Computed values

When BaAl2Te4 (space group I422) is calculated with DFT-HSE06, the calculated least direct gap is 2.46 eV and the calculated band gap with spin-orbit coupling is 2.00 eV.
Experimentally, KPdF3 (Pnma) has a density of 4.4 g/cm³ (orthorhombic, GdFeO3 type, calculated from X-ray cell). We ran DFT-HSE06 on KPdF3 (space group Pnma) and found that its calculated least direct gap is 3.93 eV, its density is 4.33 g/cm³ and its energy above competing phases is -4 meV/atom.
We ran DFT-HSE06 on LaYbAlO4 (space group I4mm) and found that its calculated least direct gap is 0.99 eV.
We ran DFT-HSE06 on CsYCd3S5 (space group R3m) and found that its calculated least direct gap is 2.67 eV.
We ran r²SCAN+rVV10 on CsNaSr2Cl6 (space group Pmn21) and found that its calculated least direct gap is 5.85 eV.
When RbCoO2 (space group I-42d) is calculated with r²SCAN+U, the calculated least direct gap is 1.34 eV.
We ran DFT-HSE06 on Tl2CdSe2 (space group Ibam) and found that its calculated least direct gap is 1.47 eV.
We ran r²SCAN+rVV10 on RuTe2 (space group Pa-3) and found that its calculated least direct gap is 0.48 eV.
We ran DFT-r2SCAN on CuFe2O4 (space group P21/m) and found that its calculated least direct gap is 0.62 eV.
We ran DFT-HSE06 on W2MoTe6 (space group Cmcm) and found that its calculated least direct gap is 1.33 eV.
We ran r²SCANh on double perovskite Ca2TiSiO6 and found that its calculated least direct gap is 3.80 eV, its density is 4.14 g/cm³ and its energy above competing phases is 82 meV/atom.
When LiTaS2 (space group P-6m2) is calculated with DFT-HSE06, the calculated least direct gap is 1.63 eV.
We ran DFT-HSE06 on HfZrO4 (space group I-4m2) and found that its calculated least direct gap is 5.94 eV.
When Ba2RuH6 (space group Fm-3m) is calculated with DFT-HSE06, the calculated least direct gap is 3.43 eV.
We ran DFT-HSE06 on Pd2S3Cl (space group C2/m) and found that its calculated least direct gap is 1.53 eV.
When CaAl2Te4 (space group P4/nbm) is calculated with DFT-HSE06, the calculated least direct gap is 2.03 eV.
We ran r²SCAN+D4 on ThTe2Br2 (space group P-1) and found that its calculated least direct gap is 1.52 eV.
When RbSeO2F (space group Cm) is calculated with DFT-HSE06, the calculated least direct gap is 3.92 eV.
We ran DFT-r2SCAN on LiAuS2 (space group P42/mmc) and found that its calculated least direct gap is 1.16 eV.
We ran DFT-HSE06 on Ba2FeWO6 (space group P4mm) and found that its calculated least direct gap is 2.07 eV and its density is 7.30 g/cm³.
We ran DFT-HSE06 on Na2CdSe2 (space group Cc) and found that its calculated least direct gap is 2.11 eV, its density is 3.98 g/cm³ and its energy above competing phases is 5 meV/atom.
When Li3Zn2SbO6 (space group C2/m) is calculated with DFT-HSE06, the calculated least direct gap is 4.70 eV.
When alpha-ThCl4 is calculated with DFT-HSE06, the calculated least direct gap is 5.39 eV.
We ran DFT-HSE06 on LuCu2Se2I (space group R3m) and found that its calculated least direct gap is 1.99 eV, its density is 6.65 g/cm³ and its energy above competing phases is 17 meV/atom.